First-principles data

Crystal	Space group	System	Method	Remark	Result
Zr₆CrBi₂	P6̄2m, No. 189	-	DFT (r2SCAN)	-	calculated band gap with spin-orbit coupling 0.00 eV
MoNi₂Si₂	P4/mbm, No. 127	-	DFT (r2SCAN)	-	states at the Fermi level per eV per atom of its element (Mo 4d) 0.29; states at the Fermi level per eV per atom of its element (Ni 3d) 0.092; states at the Fermi level per eV per atom of its element (Si 3p) 0.032
I4/mmm NbPd3(001) on I41/amd Mg2NF(001)	-	-	r2SCAN+rVV10 with HSE06 band edges	this method failed a lab check: a barrier's change between two metals on one substrate	electron barrier 0.98 eV; hole barrier 2.69 eV
C₁₆H₁₂Cl₂O₄	P1̄, No. 2	-	r2SCAN+rVV10	-	mean Bader charge (C) 0.26 e; mean Bader charge (H) 0.09 e; mean Bader charge (O) -1.19 e; mean Bader charge (Cl) -0.23 e
SnGeTe2	R3m	-	hybrid DFT (HSE06)	-	electronic permittivity 17.9; refractive index 4.23; birefringence 0.135; reflectance below the gap 0.382; electronic polarisability 25.3 Å³ per formula unit
Cr(SO₄)F	P1̄, No. 2	at a temperature of 300 K	r2SCAN+U	-	lattice thermal conductivity within one 100 nm grain (a) 4.4 W/(m K); lattice thermal conductivity within one 100 nm grain (b) 3.5 W/(m K); lattice thermal conductivity within one 100 nm grain (c) 4.1 W/(m K)
TiS₂I₂	C2/m, No. 12	2D sheet, 1L	HSE06+D3	-	cleavage energy 0.15 J/m²
Zr₂O	P3̄m1, No. 164	-	mBEEF	-	volume 16.0 Å³ per atom
InAl₂N₃(100) surface	Cmc2₁, No. 36	top layer Al, then N, from the bulk band edges	hybrid DFT (HSE06)	-	surface ionization energy 6.46 eV
RbCuMnBr₆	C2, No. 5	-	r2SCAN+U+rVV10	-	hole mass (along b) 9.1 m_e; hole mass (at 11° from [101]) 12 m_e; hole mass (at 13° from [10−1]) 36 m_e
In₂AuBi₃	Cm, No. 8	-	DFT-PBEsol	-	mean distance from the Au site to its 5 nearest neighbours 2.933 Å
Ti₂Pt₂GeSi	P4̄m2, No. 115	+2.4% equibiaxial strain in (001)	PBEsol on HSE06 bands + SOC	doubtful: the result may have an error that comes from the set-up or the analysis	hole mobility at 300 K (mean over directions) 101.8 cm²/(V s); hole mobility at 300 K (in the strained plane, on average) 89.38 cm²/(V s); hole mobility at 300 K (normal to the strained plane) 126.7 cm²/(V s)
Rb2Na3ReO6	C2/m	Rb vacancy	r2SCAN with HSE06 band edges	-	zero phonon line (electron capture at charge 0) 2.02 eV; relaxation energy (electron capture at charge 0) 1.44 eV; mean phonon energy (electron capture at charge 0) 48 meV; lower bound on the Huang Rhys factor (electron capture at charge 0) 30.3; classical barrier to nonradiative capture (electron capture at charge 0) 0.06 eV
ordered Zr₀.₅Ti₀.₅S₂	P2/m, No. 10	-	r2SCAN+rVV10	-	energy above hull 23 meV/atom; cohesive energy 5.50 eV/atom; density 3.51 g/cm³
Zn₂Ni₃O₈	C2/m, No. 12	-	r2SCAN+U + SOC	The undoped crystal's own electrons and holes change the coefficient by 10 μV/K or more up to 10¹⁹ per cm³ at 900 K, and the second set's often at heavier doping and lower temperature too. Those values hang on the gap, and on giving electrons and holes the same relaxation time. HSE06 gives these bands a gap of 2.32 eV	undoped conductivity over relaxation time (600 K) 0.00054 ×10¹⁸ per Ω m s; undoped conductivity over relaxation time (900 K) 0.027 ×10¹⁸ per Ω m s
rhombohedral yttrium oxychloride	-	-	r2SCAN+D3(BJ)	-	elastic constant C13 14.87 GPa; elastic constant C33 39.64 GPa; elastic constant C44 9.37 GPa; Poisson's ratio (Hill average) 0.277